Computed values

r²SCAN+rVV10 predicts that melt-quenched amorphous Ge₀.₅Ti₀.₂₆Zr₀.₂₄O₂ (remark: a learned potential made the glass) has a density of 4.375 g/cm³, a Young's modulus of 84.347 GPa, a mean coordination of the cations of 5.015, a mean bond length of 1.916 Å and a formation energy of -2.574 eV/atom.

r²SCAN predicts that KPbGeO3F (space group P-6m2) has a computed smallest direct gap of 3.529 eV.

HSE06 predicts that PtBr₂ (space group Pa3̄) has a computed band gap of 0.00 eV.

r²SCAN predicts that LaCu (space group Cmcm) has a states at the Fermi level per eV per atom of its element (La 5d) of 1.04, a states at the Fermi level per eV per atom of its element (La 4f) of 0.11 and a states at the Fermi level per eV per atom of its element (Cu 3d) of 0.065.